Computed values

1. Pt(110) (Fm-3m)/Ni2Ge(100) (Pnma) stack: r2SCAN+rVV10 work of separation 4.30 J/m², shortest distance across 2.41 Å, contact potential 0.571 eV
2. CuGa3Pt2 (R-3c): r2SCAN resistivity times mean free path along worst axis 21.5 ×10⁻¹⁶ Ω m²
3. Li2O4W (R-3): r2SCAN calculated least direct gap with spin-orbit coupling 5.64 eV
4. Ba2O7Ta2 (Cmcm): r2SCAN shifted to the HSE06 gap refractive index at long wavelengths 2.04, electronic permittivity 4.16, refractive index at 589 nm 2.09, birefringence at long wavelengths 0.071, birefringence at 589 nm 0.077, Abbe number 33
5. CdCsLaTe3 (Cmcm), (010) facet: r2SCAN+rVV10 surface ionization energy 3.4 eV
6. CrPd14V (P4/mmm): r2SCAN net moment 0.0 μB/atom
7. La4Pd3Pt (Pmm2): r2SCAN+D3(BJ)-ATM+SOC density of states within about 0.4 eV of the Fermi level 0.739 states/eV per atom
8. KDyMo2O8 (Pbcn): r2SCAN (remark: 4f levels left out) gap slope with pressure -2.2 meV/GPa, calculated gap slope with log volume 0.07 eV, calculated least direct gap slope with log volume 0.07 eV, hydrostatic bulk modulus 31.0 GPa